Computed values

When V3O6H (space group Cm, No. 8) (double counting: fixed, kelvin: 600) is calculated with PBEsol+DMFT at 600 K with a fixed double counting, the magnetic-ion contribution to the states at the poorer edge of the DMFT gap (0 if there is no gap or a wide band sets it) is 0.0 %.
When AlFe2Mn2B4 (space group Immm, No. 71) (double counting: fixed, kelvin: 600) is calculated with PBEsol+DMFT at 600 K with a fixed double counting, the magnetic-ion contribution to the states at the poorer edge of the DMFT gap (0 if there is no gap or a wide band sets it) is 0.0 %.
When CrZrB4 (space group P6/mmm, No. 191) (double counting: fixed, kelvin: 600) is calculated with PBEsol+DMFT at 600 K with a fixed double counting, the magnetic-ion contribution to the states at the poorer edge of the DMFT gap (0 if there is no gap or a wide band sets it) is 0.0 %.
We ran PBEsol+DMFT at 600 K on TcLi2O3 (space group C2/m, No. 12) (double counting: following, kelvin: 600) and found that its magnetic-ion contribution to the states at the poorer edge of the DMFT gap (0 if there is no gap or a wide band sets it) is 0.0 %.